Q: What does PET-OMat-S (machine-learned potential) give for Ge6S2Se3Te (C2/m)?
A: The unit cell volume is 564.6 Å³, the number of atoms in the cell is 24 and the volume per atom is 23.53 Å³.